Computed values

With PET-MAD-S 1.6 (machine-learned potential), we obtain for ordered Mo0.5W0.5Pt2 [C2/m, no. 12] (biaxial ε∥ = -1.6%, (100) plane) a strain energy of 14.29 meV/atom and a mean in-plane stress σ∥ (positive = tensile) of -9.684 GPa. With DFT-PBEsol, we obtain for Cl6KNa2Y [R3, no. 146] (biaxial ε∥ = -3%, (0001) plane) a strain energy of 6.083 meV/atom and a mean in-plane stress σ∥ (positive = tensile) of -0.978 GPa. With DFT-PBEsol, we obtain for Cd2TaN3 [C2/m] (+1.6% uniaxial strain along [100]) a strain energy of 1.891 meV/atom and a uniaxial stress (+ tensile, − compressive) of 3.001 GPa. With DFT-PBEsol, we obtain for hexagonal cadmium sulphide (biaxial ε∥ = +0.5%, (11-20) plane) a strain energy of 0.298 meV/atom and a mean in-plane stress σ∥ (positive = tensile) of 0.403 GPa. Calculations on ordered MgSe0.25Te0.75 [I-42m, no. 121] (biaxial ε∥ = -1.6%, (001) plane) with DFT-PBEsol yield a strain energy of 1.854 meV/atom and a mean in-plane stress σ∥ (positive = tensile) of -0.595 GPa. Calculations on RhSSb [Pmn2_1, no. 31] (+1.5% strain applied along the [100] axis) with DFT-r2SCAN yield a strain energy of 1.772 meV/atom and a uniaxial stress (+ tensile, − compressive) of 2.066 GPa. Calculations on Fe5Si7 [I4mm] (-3% biaxial strain in the (001) plane) with DFT-r2SCAN (remark: doubtful) yield a strain energy of 29.35 meV/atom and a mean in-plane stress σ∥ (positive = tensile) of -12.07 GPa. With SG4, we obtain for antiperovskite InNTi3 (+1.5% strain applied along the [001] axis) a strain energy of -0.581 meV/atom and a uniaxial stress (+ tensile, − compressive) of -0.425 GPa. With rigid-ion Morse (force field), we obtain for ordered Mg0.5Zn0.5O [P-6m2, no. 187] (+2.4% strain applied along the [1-100] axis) a strain energy of 1.249 meV/atom and a uniaxial stress (+ tensile, − compressive) of 1.620 GPa. With DFT-r2SCAN, we obtain for LT-zirconium molybdate (uniaxially strained by +2% along [001], zero transverse strain) a strain energy of 2.285 meV/atom and a uniaxial stress (+ tensile, − compressive) of 1.871 GPa. Calculations on gamma-indium monoselenide (+2% strain applied along the [1-100] axis) with r2SCAN+D3(BJ) yield a strain energy of 2.142 meV/atom and a uniaxial stress (+ tensile, − compressive) of 1.186 GPa. Calculations on beta-beryllia (biaxial ε∥ = -1%, (001) plane) with Tersoff (force field) yield a strain energy of 3.026 meV/atom and a mean in-plane stress σ∥ (positive = tensile) of -6.200 GPa. Calculations on Zn2GaAl3O8 [R-3m] (-1.2% biaxial strain in the (0001) plane) with r2SCAN+D4 yield a strain energy of 3.839 meV/atom and a mean in-plane stress σ∥ (positive = tensile) of -5.442 GPa. With r2SCAN+rVV10, we obtain for ClPo [C2/m, no. 12] (+2.25% (001) biaxial strain, out-of-plane dimension fixed) a strain energy of 6.190 meV/atom and a mean in-plane stress σ∥ (positive = tensile) of 1.310 GPa. Calculations on H6PdRb2 [Fm-3m, no. 225] (biaxial ε∥ = +0.5%, (001) plane) with DFT-PBEsol yield a strain energy of 0.066 meV/atom and a mean in-plane stress σ∥ (positive = tensile) of 0.131 GPa. Calculations on ordered Mg0.5Zn0.5S [P3m1, no. 156] (+1% strain applied along the [1-100] axis) with DFT-PBEsol yield a strain energy of 0.441 meV/atom and a uniaxial stress (+ tensile, − compressive) of 0.682 GPa.